Calculated properties

| Formula | Space group | Method | Result |
|---|---|---|---|
| TiVC | I-4m2 | PBEsol | volume of the unit cell 143.5 Å³; number of atoms in the cell 12 |
| Ir6CeB5 | No. 174 | r2SCAN | volume of the unit cell (12 atoms) 146.2 Å³ |